Calculations on the Nb-Al compound NbAl₄ [I4/mmm] with r²SCAN yield a unit cell volume of 632.4 Å³ and a number of atoms in the cell of 40. With r2SCAN+D3(BJ), we obtain for Sc3VO4Br4 [Fmm2] a unit cell volume (48 atoms) of 941.4 Å³ and a volume per atom of 19.61 Å³. With r2SCAN+rVV10, we obtain for Ta₂FeCoSnSb [R3m] a unit cell volume (hexagonal axes) of 308.0 Å³ and a number of formula units Z of 3. Calculations on the Pd-Ni compound PdNi₂ [P6₃/mmc] with PBE yield a unit cell volume of 76.70 Å³ and a number of formula units Z of 2. With MACE-MPA-0+D3(BJ) (machine-learned potential), we obtain for Cd₄Pb₂SeS₅ [P3m1] a unit cell volume (12 atoms) of 348.0 Å³. Calculations on Y2HfSi [Pnma] with r²SCAN yield a unit cell volume (Z = 4) of 408.0 Å³. With r²SCAN, we obtain for Fe3PtAs8 [P2/m] a unit cell volume (Z = 1) of 197.4 Å³ and a volume per atom of 16.45 Å³. Calculations on Ba₄GeSI₂ [P2/m] with r2SCAN+rVV10 yield a unit cell volume of 323.1 Å³, a number of atoms in the cell of 8 and a volume per atom of 40.39 Å³.